DFT results

According to DFT-r2SCAN, monoclinic ordered Sn0.5Ge1.5S3 (P21, monoclinic) has a unit cell volume (20 atoms) of 526.8 Å³.
At the DFT-HSE06 level, triclinic CaGe2O5 shows a unit cell volume (16 atoms) of 182.8 Å³.
At the PET-OMat-S (machine-learned potential) level, trigonal zinc silicon nitride (ZnSiN2) (P3m1, trigonal) shows a unit cell volume of 43.09 Å³, a number of formula units Z of 1 and a volume per atom of 10.77 Å³.
At the rigid-ion Morse (force field) level, inverse spinel Zn2SnO4 (Imma) shows a unit cell volume (28 atoms) of 316.4 Å³.
According to r2SCAN-L, RuCuAl (P-3m1) has a unit cell volume of 78.05 Å³ and a number of atoms in the cell of 6.
According to DFT-r2SCAN, Ti3Pt3Ge2Si (P3m1) has a unit cell volume of 155.6 Å³, a number of formula units Z of 1 and a volume per atom of 17.29 Å³.
According to DFT-PBEsol, monoclinic Ni2Pt2SiGe3 (Pm, monoclinic) has a unit cell volume of 114.9 Å³ and a number of formula units Z of 1.
At the DFT (LDA) level, otavite (CdCO3) (R-3c) shows a unit cell volume (hexagonal axes) of 328.6 Å³ and a number of formula units Z of 6.
At the r2SCAN+U level, K2Mn2HF5 (P4/mmm) shows a unit cell volume of 142.3 Å³ and a number of formula units Z of 1.
At the PBE+D3(BJ) level, tetragonal ordered AlAs0.5Sb0.5 (P-4m2, tetragonal) shows a unit cell volume of 103.4 Å³ and a number of atoms in the cell of 4.
At the PET-OMAD-S (machine-learned potential) level, hexagonal intermetallic Ti2ZnAl3 (P63/mmc, hexagonal) shows a unit cell volume (12 atoms) of 183.5 Å³.
According to DFT-PBEsol, B2 VRu (Pm-3m) has a unit cell volume of 26.21 Å³, a number of formula units Z of 1 and a volume per atom of 13.11 Å³.
According to optB86b-vdW, ZnSb2F8 (P21/c) has a unit cell volume (Z = 2) of 317.7 Å³.
According to DFT-r2SCAN, rhombohedral silver indium selenide (AgInSe2) (R-3m, rhombohedral) has a unit cell volume (hexagonal axes, Z = 3) of 270.7 Å³.
According to r2SCAN+rVV10, trigonal intermetallic Pt2Ni3In4 (P3m1, trigonal) has a unit cell volume of 155.4 Å³ and a number of formula units Z of 1.
At the SevenNet-l3i5 (machine-learned potential) level, NaCl-type lutetium monosulfide shows a unit cell volume (8 atoms) of 155.9 Å³ and a volume per atom of 19.49 Å³.
According to rigid-ion Morse (force field), monoclinic titanium tin oxide TiSn2O6 (C2, monoclinic) has a unit cell volume (Z = 2) of 226.7 Å³.
At the r2SCAN+rVV10 level, triclinic BiSi2Se6 (P-1, triclinic) shows a unit cell volume of 1018 Å³, a number of atoms in the cell of 36 and a volume per atom of 28.27 Å³.
At the PET-OMAD-S (machine-learned potential) level, Cu2GaBS4 (I-4) shows a unit cell volume (Z = 2) of 254.9 Å³ and a volume per atom of 15.93 Å³.
At the DFT-r2SCAN level, hexagonal actinium iron hydride AcFe2H6 (P6/mmm, hexagonal) shows a unit cell volume of 84.51 Å³ and a number of atoms in the cell of 9.
At the PET-OMat-S (machine-learned potential) level, hexagonal intermetallic CaPtAl (P-62m, hexagonal) shows a unit cell volume (Z = 3) of 180.4 Å³.
According to DFT-PBEsol, tetragonal calcium magnesium fluoride CaMgF4 (P4/mmm, tetragonal) has a unit cell volume (Z = 1) of 70.03 Å³ and a volume per atom of 11.67 Å³.
At the DFT-HSE06 level, orthorhombic Ga4S4TeSe (Imm2, orthorhombic) shows a unit cell volume of 513.9 Å³ and a number of formula units Z of 2.
According to PBE+D3, tetragonal lanthanum copper oxytelluride (LaCuOTe) (P4/nmm, tetragonal) has a unit cell volume (Z = 2) of 158.0 Å³ and a volume per atom of 19.75 Å³.
At the EAM (force field) level, tetragonal intermetallic Pd4Ag3 (I4/mmm, tetragonal) shows a unit cell volume (Z = 2) of 219.2 Å³ and a volume per atom of 15.66 Å³.
At the DFT-HSE06 level, tetragonal CrZr4C2N3 (I4mm, tetragonal) (remark: not the ground state; doubtful) shows a unit cell volume of 235.9 Å³ and a number of formula units Z of 2.
According to MACE-MPA-0 (machine-learned potential), monoclinic germanium dioxide (GeO2) (C2, monoclinic) has a unit cell volume (24 atoms) of 411.6 Å³ and a volume per atom of 17.15 Å³.
According to DFT-HSE06, cubic barium lead titanium oxide Ba2PbTiO6 (Fm-3m, cubic) has a unit cell volume of 558.0 Å³ and a number of atoms in the cell of 40.
According to DFT-r2SCAN, Nb2Ni7Si5 (I4/mmm) has a unit cell volume (28 atoms) of 338.5 Å³.
According to DFT-PBEsol, Ni4SiV3 (Pm) has a unit cell volume (8 atoms) of 91.38 Å³.
According to DFT-r2SCAN, orthorhombic intermetallic TiZn3Ga3 (Cmmm, orthorhombic) has a unit cell volume (28 atoms) of 423.4 Å³ and a volume per atom of 15.12 Å³.
According to DFT-PBE, tetragonal silver(II) oxide (AgO) (P4/mbm, tetragonal) has a unit cell volume of 114.3 Å³, a number of atoms in the cell of 8 and a volume per atom of 14.29 Å³.